Simulation summary

cubic Ti2CoGa (space group F-43m, No. 216) was studied in GGA-PBEsol, where its cell volume (Z = 4) equals 218.9 Å³.
cubic TaRuGe (space group F-43m, No. 216) was studied in r²SCAN, where its cell volume equals 211.4 Å³ and its number of formula units Z equals 4.
Within r²SCAN, orthorhombic GaGe3N5 (space group Pna21, No. 33) is found to have a cell volume (Z = 4) of 444.6 Å³.
Within r²SCAN, tetragonal In2PBi (space group I-42d, No. 122) is found to have a cell volume of 502.8 Å³ and a number of formula units Z of 4.